Computed values

According to r2SCANh, Sr₃WN₄ (Pmn2₁, #31) has a cell volume (Z = 2) of 309.1 Å³.
At the r²SCAN level, defect chalcopyrite HgIn₂Te₄ shows a cell volume (Z = 2) of 507.6 Å³ and a volume per atom of 36.26 Å³.
At the r²SCAN level, KGeB₃ (Cmcm, #63) shows a unit cell volume of 559.2 Å³ and a number of formula units Z of 8.
At the PET-MAD-S 1.6 (machine-learned potential) level, GeSi₅ (Imm2, #44) shows a unit cell volume (12 atoms) of 246.6 Å³.
According to r²SCAN, Rh₅Ni₄ (I4/mmm, #139) (remark: doubtful) has a cell volume V (Z = 2) of 226.8 Å³.
According to r²SCAN, HgSn₄S₂Te₃ (I4/mmm, #139) has a unit cell volume of 584.9 Å³, a number of atoms in the cell of 20 and a volume per atom of 29.24 Å³.
At the PET-OMat-S (machine-learned potential) level, MnP-type NiGe shows a volume of the unit cell of 109.1 Å³ and a number of formula units Z of 4.
At the r²SCAN level, V₅InC₂ (Immm, #71) shows a cell volume of 192.3 Å³ and a number of atoms in the cell of 16.
At the PET-OMATPES (a learned potential that was trained on r2SCAN), at its own relaxed structure and not DFT's level, monoclinic B₂S₃ shows a unit cell volume (Z = 8) of 844.8 Å³.
According to LDA, GeTe (P6₃/mmc, #194) has a volume of the conventional unit cell (Z = 2) of 104.0 Å³ and a volume per atom of 26.01 Å³.
According to SevenNet-0 (machine-learned potential), Au2CdGeSe2Te2 (Fmm2) has a unit cell volume (32 atoms) of 957.0 Å³ and a volume per atom of 29.91 Å³.
At the r2SCAN+U+rVV10 level, KCoO₂ (I-42d, #122) shows a unit cell volume (16 atoms) of 231.7 Å³.
According to r²SCAN, Ca2Co3O5 (Cmmm) has a unit cell volume (Z = 2) of 235.0 Å³.
At the r2SCAN+rVV10 level, BaSnO₂ (Pmmn, #59) shows a cell volume (8 atoms) of 189.3 Å³.
According to LDA, Sn₂GeS₃ (P-3m1, #164) has a conventional cell volume of 128.5 Å³, a number of atoms in the cell of 6 and a volume per atom of 21.42 Å³.
At the LDA level, BaPbS₂ (P2₁/c, #14) shows a unit-cell volume (16 atoms) of 461.4 Å³.